Simulation summary

When an excess electron self-trapped as a small polaron in C7H6Cl2N4 (P21/c, No. 14) is calculated with r2SCAN+rVV10 (remark: the carrier may be free), the polaron self-trapping energy is 0.05 eV. When Ni3NCl2I (Pm) is calculated with DFT (PBEsol), the minimum optical phonon frequency ω_min at the Γ point (imaginary modes negative) is 62.73 cm-1. We ran SevenNet-0 (machine-learned potential) on BeCd3Te4 (P-4m2, No. 115) and found that its formation energy is -0.42 eV/atom. We ran DFT (r2SCAN) on PdCuAg (Cmcm) and found that its unscreened plasma energy of the conduction electrons is 6.31 eV, its minimum unscreened plasma energy over polarizations is 5.95 eV, its −ε′/ε″ (633 nm) is 0.46, its solar energy absorption of an opaque layer is 34 %, its T_lum (film thickness 10 nm) is 30 % and its hyperbolic spectral bandwidth Δ(ħω) is 0.00 eV. When K4PaPu3O12 (I4/mmm, No. 139) is calculated with DFT (r2SCAN), the E_hull is 40 meV per atom, the cohesive energy E_c is 5.59 eV/atom, the calculated density is 6.89 g/cm³ and the SOC-corrected formation energy is -2.959 eV/atom. We ran DFT (r2SCAN) on Sc6AtO12 (R-3) and found that its ⟨q_Bader⟩(Sc) is 2.12 e, its ⟨q_Bader⟩(At) is 3.04 e and its ⟨q_Bader⟩(O) is -1.31 e. When 121Sb Mössbauer spectroscopy of MnCuSb2 (Amm2, No. 38) is calculated with DFT (r2SCAN), the site-averaged isomer shift δ_IS (rel. to InSb) is -1.68 mm/s. When 1T-TiTe2 (P-3m1, No. 164) is calculated with B3LYP (remark: it relaxed far from the starting structure), the net magnetic moment μ is 0.00 μ_B/atom. We ran DFT (r2SCAN) on BaMnIrP2 (I-4m2, No. 119) and found that its magnetic ordering temperature in the mean-field approximation is 629 K and its asymptotic Curie temperature is -847 K. We ran DFT (r2SCAN) on Sm3RuO7 (Amm2, No. 38) and found that its square root of the a-axis mean-square displacement of Sm at 298 K is 0.067 Å, its root-mean-square displacement of samarium atoms along b at 298 K is 0.068 Å, its rms displacement of Sm along c at 298 K is 0.098 Å, its square root of the a-axis mean-square displacement of Ru at 298 K is 0.052 Å, its root-mean-square displacement of ruthenium atoms along b at 298 K is 0.053 Å and its rms displacement of Ru along c at 298 K is 0.081 Å. When Ta7V6 (R-3m, No. 166) is calculated with DFT (r2SCAN), the unscreened plasma energy of the conduction electrons is 2.51 eV, the minimum unscreened plasma energy over polarizations is 2.14 eV, the lowest plasmon frequency is 21.52 eV, the solar energy absorption of an opaque layer is 38 %, the T_lum (film thickness 10 nm) is 13 % and the hyperbolic spectral bandwidth Δ(ħω) is 0.00 eV. We ran hybrid DFT (HSE06) on a random solid solution of MgxCa1−xS (x = 0.246) (Fm-3m, No. 225) and found that its computed band gap including spin-orbit coupling is 3.54 eV and its computed E_g bowing factor is -0.36 eV. We ran r2SCAN and HSE06 on Cu2VO3(PO4) (Cm, No. 8) (remark: signs depend on the cell's orientation) and found that its piezoelectric stress coefficient e31 is 0.40 C/m2, its piezoelectric stress coefficient e32 is 0.33 C/m2, its piezoelectric stress coefficient e33 is 0.53 C/m2 and its piezoelectric stress coefficient e35 is 0.23 C/m2. We ran r2SCAN+rVV10 on Fr2TlCuI6 (Fm-3m, No. 225) and found that its volume per atom is 40.1 Å³ per atom. We ran r2SCAN with HSE06 band edges on substitutional F on the S site (FS) in Rb2Cu2TiS4 (P42/mcm, No. 132) (at the allowed chemical potentials that minimize its formation energy) (remark: further charges may be stable) and found that its energy of formation for net charge +1 with the electron chemical potential at the VBM is -0.03 eV, its energy of formation for net charge 0 with the electron chemical potential at the VBM is 1.54 eV and its energy of formation for net charge -1 with the electron chemical potential at the VBM is 4.84 eV. When holes in NaPTeO5 (P-1) is calculated with r2SCAN + spin-orbit coupling, the Seebeck coefficient at 600 K and a carrier concentration of 1e+18 cm⁻³ is 727 uV/K, the Seebeck coefficient at 600 K and a carrier concentration of 1e+19 cm⁻³ is 529 uV/K, the Seebeck coefficient at 600 K and a carrier concentration of 1e+20 cm⁻³ is 331 uV/K and the Seebeck coefficient at 600 K and a carrier concentration of 1e+21 cm⁻³ is 140 uV/K.